Computed values

Crystal & Symmetry & Case & Functional & Remark & Result \\
\hline
Ti5GaAl2 & I4/mmm & - & r2SCAN meta-GGA & - & mean Bader basin volume (Ti) 13.5 Å³; mean Bader basin volume (Ga) 22.5 Å³; mean Bader basin volume (Al) 19.4 Å³ \\
tetragonal lanthanum silver oxysulfide (LaAgOS) & P4/nmm, #129 & O monovacancy & r2SCAN with HSE06 band edges & further charges may be stable; The perfect crystal gains by a distortion that a defect or a carrier set off in another calculation, so it is probably unstable at 0 K, and these numbers are for the undistorted form & zero phonon line (hole capture at charge +1) 1.78 eV; relaxation energy (hole capture at charge +1) 0.56 eV; mean phonon energy (hole capture at charge +1) 34 meV; lower bound on the Huang Rhys factor (hole capture at charge +1) 16.4; classical barrier to nonradiative capture (hole capture at charge +1) 0.67 eV; emission peak if radiative (hole capture at charge +1) 1.23 eV \\
(110) orthorhombic ordered Mg$_{0.75}$Hg$_{0.25}$S surface & Pmn2$_{1}$, #31 & HgS-terminated, with MgS beneath, from the bulk band edges & r2SCAN meta-GGA & - & surface ionization energy 6.61 eV \\
triclinic C$_{6}$H$_{5}$IN$_{2}$ & P$\bar{1}$, #2 & - & r2SCAN+D3(BJ) & - & density 2.079 g/cm³; mean distance to the nearest neighbour 1.202 Å; lattice constant a 6.076 Å; lattice constant b 7.424 Å; lattice constant c 9.189 Å; mean distance from the I site to its first shell of neighbours 2.376 Å \\
C15 LaNi$_{2}$ & - & dilute Pt solute & r2SCAN meta-GGA & it replaces Ni; with a chemical potential of -0.3 eV for the replaced atom & heat of solution from its element -1.84 eV \\
(112) tetragonal CaCdW$_{2}$O$_{8}$ surface & I$\bar{4}$, #82 & - & r2SCAN meta-GGA & - & surface energy 0.64 J/m² \\
LaMgAu2Al2 & No. 164 & - & r2SCAN meta-GGA & - & interband ε2 (3 eV) 12; interband ε2 (5 eV) 8.8 \\
ZrTiC & P-62m & - & DFT (PBEsol) & - & resistivity from phonons at 300 K (in the basal plane) 97.09 μΩ cm; resistivity from phonons at 300 K (along c) 38.90 μΩ cm; electron-phonon coupling constant λ 0.465; electrons' mean free path at 300 K 3.031 nm \\